DFT results

wolframite-type MnMoO4 (P2/c); r2SCAN+U; ΔHf -2.07 eV/atom; vs expt.: MnMoO4 (C2/m): formation enthalpy = -284.8 kcal/mol, or -2.058 eV/atom (298 K, solution calorimetry)
Ra3Tm2O6 (I4/mmm); r²SCAN; ΔHf -3.22 eV/atom
SrAgSeF (P4/nmm); r²SCAN; ΔHf -2.26 eV/atom
U2NiCdSn2 (P-6m2); r²SCAN (remark: doubtful); ΔHf -0.12 eV/atom
CoFePtNi (P4mm); WC (remark: doubtful: it includes the strain energy of another functional's geometry); ΔHf 0.01 eV/atom
CuMoTeO6 (P-421m); r2SCAN+rVV10; ΔHf -1.44 eV/atom
Ba3Mg2In3 (Cmcm); r²SCAN; ΔHf -0.44 eV/atom
BaPbBiTaO6 (Cm); GGA-PBEsol; ΔHf -2.20 eV/atom
MnN (P-62m); RPA@PBEsol (remark: doubtful: it includes the strain energy of another functional's geometry); ΔHf -0.03 eV/atom
MgSn2S2Se (Immm); LAK; ΔHf -0.68 eV/atom
NbVNi4 (Pmmn); vdW-DF-cx (remark: doubtful: it includes the strain energy of another functional's geometry); ΔHf -0.26 eV/atom
NiRu4Al5 (P3m1); PET-OMat-S (machine-learned potential); ΔHf -0.21 eV/atom
LaSbO3 (P21/m); r2SCAN+rVV10; ΔHf -2.63 eV/atom
ZnBe3Se4 (I-42m); r2SCAN+rVV10; ΔHf -0.90 eV/atom
NaMgBO3 (C2/c); r²SCAN; ΔHf -2.62 eV/atom
ZnGaAl (F-43m); r²SCAN; ΔHf 0.04 eV/atom